Simulation summary

r²SCAN+U+rVV10 gives CeFeI₆ [P3̄1m] an energy above the convex hull of 45 meV/atom, a density ρ of 5.00 g cm⁻³ and a formation energy per atom including spin-orbit coupling of -0.943 eV atom⁻¹.
r2SCAN predicts that V₄IrGaC₂ [P6̄m2] has a volume per atom of 11.5 Å³ per atom.
r²SCAN+rVV10 predicts that C₁₀H₁₀CdCl₂N₂S₂ [Fdd2] has an abs(CQ) for Cl of 18.4 MHz and a position of the highest-frequency peak in the chlorine NQR spectrum of 9.45 MHz.
r²SCAN+rVV10 predicts that ZrSe₃(001) [P2₁/m] deposited on HfGeTe₄(010) [Cmc2₁] has an ideal work of separation (W_sep) of 0.16 J/m2, a shortest interfacial contact distance of 3.51 Å and a dipole-induced potential shift at the interface of 0.09 eV.
r²SCAN+rVV10 gives Sr₂CdS₃ (210) [Pnma] an E_surf of 0.79 J/m2.
r²SCAN on a learned potential's paths predicts that O migration by the vacancy mechanism in α-PbO2 [Pbcn] (path: the easiest) has a diffusion energy barrier of 0.77 eV.
GFN1-xTB (tight binding) predicts that NbMo₃SSe₇ [P3m1] (biaxially strained by -0.8% in the (0001) plane) has a DOS within ~0.4 eV of EF of 0.300 states/eV per atom.
SG4 gives Ga2AlP2As [P-3m1] a lowest ω_opt(Γ) (< 0 if imaginary) of 78.35 cm⁻¹.